{"compound": "Y2Bi4Se9", "space_group": "C2/m", "method": "r²SCAN+rVV10", "volume of the conventional unit cell [Å³]": 870.6, "number of atoms in the cell": 30}
{"compound": "VB", "space_group": "Pnma", "method": "DFT-PBEsol", "cell volume (Z = 4) [Å³]": 71.04}
{"compound": "Ta4Au", "space_group": "Fmmm", "method": "DFT-r2SCAN", "volume of the conventional unit cell (Z = 4) [Å³]": 357.6}
{"compound": "WS2", "space_group": "P63/mmc", "method": "GFN1-xTB (tight binding)", "cell volume V [Å³]": 102.5, "number of formula units Z": 2}
{"compound": "Ti4Co2AuIn4", "space_group": "P2/m", "method": "BEEF-vdW", "cell volume [Å³]": 198.7, "number of atoms in the cell": 11}
{"compound": "ordered Ni2Ge0.5Si0.5", "space_group": "P4/mmm", "method": "DFT-r2SCAN", "volume of the unit cell (6 atoms) [Å³]": 75.99}
{"compound": "BaPdInZn2", "space_group": "I4mm", "method": "DFT-PBEsol", "cell volume V (Z = 2) [Å³]": 228.3}
{"compound": "face-centered cubic Ti", "method": "EAM (force field)", "unit cell volume (4 atoms) [Å³]": 71.72}
{"compound": "ZrSnS4", "space_group": "P-3m1", "method": "DFT (LDA)", "cell volume V [Å³]": 126.8, "number of atoms in the cell": 6}
{"compound": "SrCo5P2", "space_group": "Immm", "method": "DFT-r2SCAN", "volume of the conventional unit cell (16 atoms) [Å³]": 207.3}
{"compound": "K2Co3Ge5O14", "space_group": "P-1", "method": "PBE+U", "unit-cell volume [Å³]": 334.8, "number of atoms in the cell": 24}
{"compound": "Zn2MgO3", "space_group": "P-3m1", "method": "PBEsol+D3(BJ)", "unit cell volume (6 atoms) [Å³]": 56.29}
{"compound": "Ca2PdPtGe6", "space_group": "Amm2", "method": "DFT-r2SCAN", "volume of the unit cell (Z = 2) [Å³]": 396.6}
{"compound": "RuS2", "space_group": "P42/mnm", "method": "LAK", "conventional cell volume [Å³]": 108.7, "number of formula units Z": 2}
{"compound": "Ni2NBr", "space_group": "P-4m2", "method": "PET-OMAD-S (machine-learned potential)", "unit-cell volume (4 atoms) [Å³]": 58.31}
{"compound": "elpasolite Cs2NaYF6", "method": "DFT-PBE", "volume of the conventional unit cell (Z = 4) [Å³]": 776.0}